{"compound": "rhombohedral BSZr2", "space_group": "R-3m", "method": "DFT-r2SCAN", "imaginary part of the interband dielectric function at 0.5 eV": 0.14, "imaginary part of the interband dielectric function at 0.75 eV": 3.0, "imaginary part of the interband dielectric function at 1 eV": 3.9, "imaginary part of the interband dielectric function at 1.25 eV": 4.1, "imaginary part of the interband dielectric function at 1.5 eV": 5.9, "imaginary part of the interband dielectric function at 2 eV": 12}
{"compound": "MgSn2Sb2", "space_group": "Cmc21", "method": "r²SCAN+rVV10", "imaginary part of the interband dielectric function at 3 eV": 19, "imaginary part of the interband dielectric function at 5 eV": 4.4}
{"compound": "tetragonal NiPZr4", "space_group": "P4/mcc", "method": "DFT-r2SCAN", "imaginary part of the interband dielectric function at 3 eV": 14, "imaginary part of the interband dielectric function at 5 eV": 8.7}
{"compound": "tetragonal MoPtRh6", "space_group": "P4/mmm", "method": "DFT-r2SCAN", "imaginary part of the interband dielectric function at 0.5 eV": 170, "imaginary part of the interband dielectric function at 0.75 eV": 102, "imaginary part of the interband dielectric function at 1 eV": 69, "imaginary part of the interband dielectric function at 1.25 eV": 64, "imaginary part of the interband dielectric function at 1.5 eV": 59, "imaginary part of the interband dielectric function at 2 eV": 40}
{"compound": "orthorhombic NbNiTi", "space_group": "Ima2", "method": "DFT-r2SCAN", "imaginary part of the interband dielectric function at 3 eV": 17, "imaginary part of the interband dielectric function at 5 eV": 9.4}
{"compound": "tetragonal Al4Rh5Zn", "space_group": "P4/mmm", "method": "DFT-r2SCAN", "imaginary part of the interband dielectric function at 0.5 eV": 32, "imaginary part of the interband dielectric function at 0.75 eV": 21, "imaginary part of the interband dielectric function at 1 eV": 23, "imaginary part of the interband dielectric function at 1.25 eV": 23, "imaginary part of the interband dielectric function at 1.5 eV": 20, "imaginary part of the interband dielectric function at 2 eV": 17}
{"compound": "tetragonal Nb2RuZr2", "space_group": "I4/mmm", "method": "DFT-r2SCAN", "imaginary part of the interband dielectric function at 3 eV": 19, "imaginary part of the interband dielectric function at 5 eV": 14}
{"compound": "hexagonal Ti5Y", "space_group": "P-62m", "method": "DFT-r2SCAN", "imaginary part of the interband dielectric function at 0.5 eV": 64, "imaginary part of the interband dielectric function at 0.75 eV": 55, "imaginary part of the interband dielectric function at 1 eV": 43, "imaginary part of the interband dielectric function at 1.25 eV": 32, "imaginary part of the interband dielectric function at 1.5 eV": 27, "imaginary part of the interband dielectric function at 2 eV": 28}
{"compound": "orthorhombic GeRhZr2", "space_group": "Pmc2_1", "method": "DFT-r2SCAN", "imaginary part of the interband dielectric function at 0.5 eV": 68, "imaginary part of the interband dielectric function at 0.75 eV": 43, "imaginary part of the interband dielectric function at 1 eV": 31, "imaginary part of the interband dielectric function at 1.25 eV": 37, "imaginary part of the interband dielectric function at 1.5 eV": 34, "imaginary part of the interband dielectric function at 2 eV": 25}
{"compound": "Pd3Ge", "space_group": "Immm", "method": "DFT-r2SCAN", "imaginary part of the interband dielectric function at 0.5 eV": 44, "imaginary part of the interband dielectric function at 0.75 eV": 21, "imaginary part of the interband dielectric function at 1 eV": 27, "imaginary part of the interband dielectric function at 1.25 eV": 27, "imaginary part of the interband dielectric function at 1.5 eV": 22, "imaginary part of the interband dielectric function at 2 eV": 12}
{"compound": "rhombohedral CN3O4Sc8", "space_group": "R-3m", "method": "DFT-r2SCAN", "imaginary part of the interband dielectric function at 3 eV": 2.8, "imaginary part of the interband dielectric function at 5 eV": 3.8}
{"compound": "orthorhombic Au3SiY2", "space_group": "Fmmm", "method": "DFT-r2SCAN", "imaginary part of the interband dielectric function at 3 eV": 6.3, "imaginary part of the interband dielectric function at 5 eV": 8.8}
{"compound": "tetragonal Al8Au4SiY", "space_group": "I4/mmm", "method": "DFT-r2SCAN", "imaginary part of the interband dielectric function at 0.5 eV": 77, "imaginary part of the interband dielectric function at 0.75 eV": 42, "imaginary part of the interband dielectric function at 1 eV": 20, "imaginary part of the interband dielectric function at 1.25 eV": 14, "imaginary part of the interband dielectric function at 1.5 eV": 13, "imaginary part of the interband dielectric function at 2 eV": 13}
{"compound": "tetragonal Co3Fe2", "space_group": "I4/mmm", "method": "DFT-r2SCAN", "imaginary part of the interband dielectric function at 3 eV": 21, "imaginary part of the interband dielectric function at 5 eV": 4.5}
{"compound": "Cu6SnWS8", "space_group": "P-4m2", "method": "DFT-r2SCAN", "imaginary part of the interband dielectric function at 3 eV": 5.6, "imaginary part of the interband dielectric function at 5 eV": 6.4}
{"compound": "HoNiGe", "space_group": "Pnma", "method": "DFT-r2SCAN", "imaginary part of the interband dielectric function at 0.5 eV": 36, "imaginary part of the interband dielectric function at 0.75 eV": 18, "imaginary part of the interband dielectric function at 1 eV": 13, "imaginary part of the interband dielectric function at 1.25 eV": 18, "imaginary part of the interband dielectric function at 1.5 eV": 17, "imaginary part of the interband dielectric function at 2 eV": 15}
{"compound": "orthorhombic AuGd", "space_group": "Cmcm", "method": "DFT-r2SCAN", "imaginary part of the interband dielectric function at 3 eV": 4.7, "imaginary part of the interband dielectric function at 5 eV": 6.9}
{"compound": "Pd7Bi", "space_group": "Fm-3m", "method": "DFT-r2SCAN", "imaginary part of the interband dielectric function at 0.5 eV": 95, "imaginary part of the interband dielectric function at 0.75 eV": 67, "imaginary part of the interband dielectric function at 1 eV": 57, "imaginary part of the interband dielectric function at 1.25 eV": 46, "imaginary part of the interband dielectric function at 1.5 eV": 36, "imaginary part of the interband dielectric function at 2 eV": 23}
{"compound": "rhombohedral In2Pd3Se2", "space_group": "R-3m", "method": "DFT-r2SCAN", "imaginary part of the interband dielectric function at 3 eV": 9.4, "imaginary part of the interband dielectric function at 5 eV": 6.1}
{"compound": "tetragonal ordered Zr0.5Ti0.5Bi2", "space_group": "I422", "method": "r²SCAN+rVV10", "imaginary part of the interband dielectric function at 0.5 eV": 56, "imaginary part of the interband dielectric function at 0.75 eV": 43, "imaginary part of the interband dielectric function at 1 eV": 40, "imaginary part of the interband dielectric function at 1.25 eV": 37, "imaginary part of the interband dielectric function at 1.5 eV": 31, "imaginary part of the interband dielectric function at 2 eV": 31}
{"compound": "cubic As3Ga4N", "space_group": "P-43m", "method": "DFT-r2SCAN", "imaginary part of the interband dielectric function at 3 eV": 5.2, "imaginary part of the interband dielectric function at 5 eV": 18}
{"compound": "orthorhombic AlCu2", "space_group": "Cmcm", "method": "DFT-r2SCAN", "imaginary part of the interband dielectric function at 3 eV": 17, "imaginary part of the interband dielectric function at 5 eV": 6.3}
{"compound": "monoclinic Bi3Se4", "space_group": "C2/m", "method": "r²SCAN+rVV10", "imaginary part of the interband dielectric function at 0.5 eV": 10, "imaginary part of the interband dielectric function at 0.75 eV": 12, "imaginary part of the interband dielectric function at 1 eV": 9.0, "imaginary part of the interband dielectric function at 1.25 eV": 6.0, "imaginary part of the interband dielectric function at 1.5 eV": 5.6, "imaginary part of the interband dielectric function at 2 eV": 13}
{"compound": "monoclinic CuMgZn11", "space_group": "C2/m", "method": "DFT-r2SCAN", "imaginary part of the interband dielectric function at 0.5 eV": 164, "imaginary part of the interband dielectric function at 0.75 eV": 101, "imaginary part of the interband dielectric function at 1 eV": 56, "imaginary part of the interband dielectric function at 1.25 eV": 41, "imaginary part of the interband dielectric function at 1.5 eV": 35, "imaginary part of the interband dielectric function at 2 eV": 26}
{"compound": "YScZn4", "space_group": "F-43m", "method": "DFT-r2SCAN", "imaginary part of the interband dielectric function at 3 eV": 10, "imaginary part of the interband dielectric function at 5 eV": 11}
{"compound": "orthorhombic Ag5AsPd6", "space_group": "Immm", "method": "DFT-r2SCAN", "imaginary part of the interband dielectric function at 3 eV": 9.2, "imaginary part of the interband dielectric function at 5 eV": 5.4}
{"compound": "Y3Mg3PdAg2", "space_group": "P-62m", "method": "DFT-r2SCAN", "imaginary part of the interband dielectric function at 0.5 eV": 96, "imaginary part of the interband dielectric function at 0.75 eV": 51, "imaginary part of the interband dielectric function at 1 eV": 29, "imaginary part of the interband dielectric function at 1.25 eV": 16, "imaginary part of the interband dielectric function at 1.5 eV": 17, "imaginary part of the interband dielectric function at 2 eV": 14}
{"compound": "tetragonal MnNi4", "space_group": "I4/m", "method": "DFT-r2SCAN", "imaginary part of the interband dielectric function at 0.5 eV": 49, "imaginary part of the interband dielectric function at 0.75 eV": 47, "imaginary part of the interband dielectric function at 1 eV": 41, "imaginary part of the interband dielectric function at 1.25 eV": 38, "imaginary part of the interband dielectric function at 1.5 eV": 30, "imaginary part of the interband dielectric function at 2 eV": 23}
{"compound": "monoclinic GeLaRh", "space_group": "P2_1/c", "method": "DFT-r2SCAN", "imaginary part of the interband dielectric function at 0.5 eV": 77, "imaginary part of the interband dielectric function at 0.75 eV": 48, "imaginary part of the interband dielectric function at 1 eV": 33, "imaginary part of the interband dielectric function at 1.25 eV": 25, "imaginary part of the interband dielectric function at 1.5 eV": 24, "imaginary part of the interband dielectric function at 2 eV": 17}
{"compound": "monoclinic Ag4STe2", "space_group": "C2/m", "method": "DFT-r2SCAN", "imaginary part of the interband dielectric function at 0.5 eV": 11, "imaginary part of the interband dielectric function at 0.75 eV": 5.1, "imaginary part of the interband dielectric function at 1 eV": 5.9, "imaginary part of the interband dielectric function at 1.25 eV": 7.5, "imaginary part of the interband dielectric function at 1.5 eV": 11, "imaginary part of the interband dielectric function at 2 eV": 11}
{"compound": "monoclinic Mo5Nb2Ti5", "space_group": "C2/m", "method": "DFT-r2SCAN", "imaginary part of the interband dielectric function at 3 eV": 21, "imaginary part of the interband dielectric function at 5 eV": 14}
{"compound": "monoclinic BaPdSe3Zr", "space_group": "P2_1/m", "method": "r²SCAN+rVV10", "imaginary part of the interband dielectric function at 0.5 eV": 0.43, "imaginary part of the interband dielectric function at 0.75 eV": 0.56, "imaginary part of the interband dielectric function at 1 eV": 1.5, "imaginary part of the interband dielectric function at 1.25 eV": 1.7, "imaginary part of the interband dielectric function at 1.5 eV": 3.3, "imaginary part of the interband dielectric function at 2 eV": 5.6}